formula & space group & theory & result \\
\hline
MgHf$_5$Pd$_6$ & Immm & DFT (r2SCAN) & E_above_hull 59 meV atom⁻¹; crystal binding energy relative to isolated atoms 5.48 eV atom⁻¹; D(E$_F$) 0.70 per eV per atom; unenhanced Sommerfeld coefficient γ 19.8 mJ/(mol K²); density 11.91 g/cm3; formation energy with SOC -0.637 eV atom⁻¹ \\
La$_2$Co$_3$ & Cmce & DFT (r2SCAN) & E_above_hull 21 meV atom⁻¹; crystal binding energy relative to isolated atoms 4.43 eV atom⁻¹; D(E$_F$) 0.69 per eV per atom; unenhanced Sommerfeld coefficient γ 8.10 mJ/(mol K²); density 7.56 g/cm3 \\
CaY$_2$Pt & Cmcm & DFT (r2SCAN) & E_above_hull 87 meV atom⁻¹; crystal binding energy relative to isolated atoms 4.66 eV atom⁻¹; D(E$_F$) 0.91 per eV per atom; unenhanced Sommerfeld coefficient γ 8.56 mJ/(mol K²); density 5.98 g/cm3; formation energy with SOC -0.652 eV atom⁻¹ \\
CsRb$_4$Zn$_3$F$_{12}$ & Im-3m & DFT (r2SCAN) & E_above_hull 80 meV atom⁻¹; crystal binding energy relative to isolated atoms 3.58 eV atom⁻¹; D(E$_F$) 0.12 per eV per atom; unenhanced Sommerfeld coefficient γ 5.8 mJ/(mol K²); density 4.41 g/cm3 \\
La$_3$PdPt$_3$ & Imm2 & DFT (r2SCAN) & E_above_hull 33 meV atom⁻¹; crystal binding energy relative to isolated atoms 5.84 eV atom⁻¹; D(E$_F$) 0.63 per eV per atom; unenhanced Sommerfeld coefficient γ 10.43 mJ/(mol K²); density 10.79 g/cm3; formation energy with SOC -1.102 eV atom⁻¹ \\
La2Mg5Zn12 & R-3m & DFT (r2SCAN) & E_above_hull 32 meV atom⁻¹; crystal binding energy relative to isolated atoms 2.03 eV atom⁻¹; D(E$_F$) 0.29 per eV per atom; unenhanced Sommerfeld coefficient γ 12.9 mJ/(mol K²); density 5.70 g/cm3 \\
HfPd2Ag & P4/mmm & DFT (r2SCAN) & E_above_hull 63 meV atom⁻¹; crystal binding energy relative to isolated atoms 4.92 eV atom⁻¹; D(E$_F$) 0.31 per eV per atom; unenhanced Sommerfeld coefficient γ 2.92 mJ/(mol K²); density 12.29 g/cm3; formation energy with SOC -0.568 eV atom⁻¹ \\
Na$_2$CeHfSe$_4$ & P2/m & r2SCAN+rVV10 & E_above_hull 69 meV atom⁻¹; crystal binding energy relative to isolated atoms 4.66 eV atom⁻¹; D(E$_F$) 0.42 per eV per atom; unenhanced Sommerfeld coefficient γ 7.84 mJ/(mol K²); density 5.77 g/cm3; formation energy with SOC -1.647 eV atom⁻¹ \\
La$_2$Zn$_7$Ga & P-4m2 & DFT (r2SCAN) & E_above_hull 14 meV atom⁻¹; crystal binding energy relative to isolated atoms 2.52 eV atom⁻¹; D(E$_F$) 0.53 per eV per atom; unenhanced Sommerfeld coefficient γ 12.6 mJ/(mol K²); density 6.89 g/cm3 \\
Ca$_2$Pt$_3$ZnGa$_4$ & P-4m2 & DFT (r2SCAN) & E_above_hull 25 meV atom⁻¹; crystal binding energy relative to isolated atoms 4.22 eV atom⁻¹; D(E$_F$) 0.45 per eV per atom; unenhanced Sommerfeld coefficient γ 10.6 mJ/(mol K²); density 8.95 g/cm3; formation energy with SOC -0.802 eV atom⁻¹ \\
V2MoRh3 & P4/mmm & DFT (r2SCAN) & E_above_hull 35 meV atom⁻¹; crystal binding energy relative to isolated atoms 5.54 eV atom⁻¹; D(E$_F$) 0.91 per eV per atom; unenhanced Sommerfeld coefficient γ 12.84 mJ/(mol K²); density 10.19 g/cm3 \\
Ca$_2$Pd$_3$Ge$_4$Si & P-4m2 & DFT (r2SCAN) & E_above_hull 87 meV atom⁻¹; crystal binding energy relative to isolated atoms 4.24 eV atom⁻¹; D(E$_F$) 0.36 per eV per atom; unenhanced Sommerfeld coefficient γ 8.5 mJ/(mol K²); density 6.44 g/cm3 \\
ZnGa$_2$Al & P4/mmm & DFT (r2SCAN) & E_above_hull 108 meV atom⁻¹; crystal binding energy relative to isolated atoms 2.58 eV atom⁻¹; D(E$_F$) 0.33 per eV per atom; unenhanced Sommerfeld coefficient γ 3.16 mJ/(mol K²); density 5.91 g/cm3 \\
BaScAu$_2$Sb$_2$ & P-3m1 & r2SCAN+rVV10 & E_above_hull 92 meV atom⁻¹; crystal binding energy relative to isolated atoms 4.12 eV atom⁻¹; D(E$_F$) 0.55 per eV per atom; unenhanced Sommerfeld coefficient γ 7.86 mJ/(mol K²); density 8.80 g/cm3; formation energy with SOC -0.853 eV atom⁻¹ \\
YSiB & P-6m2 & DFT (r2SCAN) & E_above_hull 27 meV atom⁻¹; crystal binding energy relative to isolated atoms 5.71 eV atom⁻¹; D(E$_F$) 0.16 per eV per atom; unenhanced Sommerfeld coefficient γ 1.14 mJ/(mol K²); density 4.69 g/cm3 \\
Zr$_4$PTe$_4$ & C2/m & r2SCAN+rVV10 & E_above_hull 0.0 meV atom⁻¹; crystal binding energy relative to isolated atoms 5.40 eV atom⁻¹; D(E$_F$) 0.30 per eV per atom; unenhanced Sommerfeld coefficient γ 6.48 mJ/(mol K²); density 6.58 g/cm3; formation energy with SOC -1.229 eV atom⁻¹ \\